Simulation summary

r2SCAN predicts that NaRhPbH$_6$ (No. 216) has a conventional cell volume (36 atoms) of 403.9 Å³.
r2SCAN gives Co$_{21}$PdAl$_{17}$Te$_2$ (No. 156) a volume of the conventional unit cell (41 atoms) of 516.2 Å³.
r2SCAN predicts that ScInWO$_6$ (No. 163) has a unit-cell volume (18 atoms) of 214.7 Å³ and a volume per atom of 11.93 Å³.
r2SCAN predicts that M'-type GdTaO$_4$ has a conventional cell volume (Z = 2) of 151.5 Å³.
r2SCAN+rVV10 predicts that Ni$_2$CuAl$_4$ (No. 166) has a cell volume (hexagonal axes) of 308.9 Å³ and a number of atoms in the cell of 21.
r2SCAN gives Ba$_7$In$_{10}$ (No. 166) a volume of the unit cell (hexagonal axes) of 1809 Å³ and a number of atoms in the cell of 51.
PET-OMAD-S (machine-learned potential) predicts that ScCuAgAl$_3$ (No. 194) has a conventional cell volume of 198.9 Å³ and a number of formula units Z of 2.
TPSS predicts that B1 HfN has a unit-cell volume of 92.75 Å³ and a number of atoms in the cell of 8.
PET-OMat-S (machine-learned potential) predicts that Gd$_4$Fe$_3$CoSi$_4$ (No. 121) has a unit-cell volume of 438.1 Å³, a number of atoms in the cell of 24 and a volume per atom of 18.26 Å³.
PBE gives Mg$_3$CdZn$_2$Te$_6$ (No. 6) a cell volume of 397.3 Å³ and a number of atoms in the cell of 12.
r2SCAN predicts that WSi$_2$C$_3$ (No. 186) has a volume of the unit cell (Z = 2) of 134.2 Å³ and a volume per atom of 11.18 Å³.
HSE06 predicts that CaGeN (No. 129) has a volume of the conventional unit cell (6 atoms) of 95.03 Å³.